Q: What does r2SCAN give for YFe8Co4 (space group I4/mmm)?
A: The site magnetic moment (max.) is 2.92 μB, the saturation magnetization is 1.98 T, the spin polarization ratio at the Fermi energy (absolute value) is 55 % and the energy by which FM order is favored over the best competing order is 265 meV per magnetic atom.

Task: estimate the HISS result for CsGdTe4 (space group P4/nbm).
Answer: maximum local spin moment 7.098 μB

Q: What does r2SCAN give for MgSn4 (space group I4/mmm) (remark: metallic, and in good metals electrons carry most of the heat)?
A: The bulk-to-shear modulus ratio is 2.23, the v_l is 3.55 km/s, the speed of sound (transverse waves) is 1.88 km/s, the average sound velocity is 2.10 km/s, the characteristic Debye temperature Θ is 203 K and the lower limit of lattice thermal conductivity is 0.43 W/mK.

Task: estimate the r2SCAN result for Ca2Cu15Ga2 (space group R-3m).
Answer: reflectance at a wavelength of 450 nm 63 %, reflectance at a wavelength of 550 nm 68 %, reflectance at a wavelength of 633 nm 72 % and reflectance at a wavelength of 650 nm 74 %